Crystal & Symmetry & Case & Method & Result \\
\hline
BiHf$_{2}$Sb & P4mm, No. 99 & - & r²SCAN & computed band gap with spin-orbit coupling 0.00 eV \\
NbRhGe & F-43m & Nb vacancy, in the growth that favours it most & r²SCAN with HSE06 band edges & formation energy with Fermi level at valence band top (charge +3) 2.44 eV; formation energy with Fermi level at valence band top (charge +2) 2.16 eV; formation energy with Fermi level at valence band top (charge +1) 1.97 eV; formation energy with Fermi level at valence band top (charge 0) 2.91 eV; formation energy with Fermi level at valence band top (charge -1) 3.91 eV; formation energy with Fermi level at valence band top (charge -2) 4.97 eV \\
Ni$_{3}$BaP$_{2}$(100) & C2/m, No. 12 & thickness t = 19.8 Å & r²SCAN & surface energy 1.2 J/m2 \\
C$_{15}$H$_{16}$N$_{5}$O$_{3}$ & P-1, No. 2 & - & r²SCAN+rVV10 & net moment 0.0 μB/atom \\